r2SCAN gives Ba$_3$InAlGe$_2$ in Imm2 an energy above hull (E$_{hull}$) of 17 meV atom⁻¹, an E$_{coh}$ of 3.46 eV/atom, an electronic density of states at the Fermi level N(E$_F$) of 0.38 per eV per atom, a γ$_{band}$ of 6.30 mJ/(mol K²) and a theoretical density of 4.97 g cm⁻³.

r2SCAN+rVV10 gives Y2InTe4 in Fd-3m an energy above hull (E$_{hull}$) of 81 meV atom⁻¹, an E$_{coh}$ of 4.30 eV/atom, an electronic density of states at the Fermi level N(E$_F$) of 0.36 per eV per atom, a γ$_{band}$ of 5.88 mJ/(mol K²), a theoretical density of 5.28 g cm⁻³ and a formation energy per atom including spin-orbit coupling of -1.239 eV/atom.